When hexagonal Sc2PBi [P63/mmc, #194] is calculated with PET-OMat-S (machine-learned potential), the unit cell volume (Z = 2) is 180.4 Å³.
We ran AM05 on orthorhombic Ba2SiO4 [Pnma, #62] and found that its unit cell volume (Z = 4) is 444.4 Å³ and its volume per atom is 15.87 Å³.
When trigonal MgAgCl3 [P-31m, #162] is calculated with DFT-r2SCAN, the unit cell volume is 231.8 Å³ and the number of atoms in the cell is 10.
We ran DFT-r2SCAN on tetragonal Li2ScGe2 [I4/mmm, #139] and found that its unit cell volume is 170.7 Å³ and its number of atoms in the cell is 10.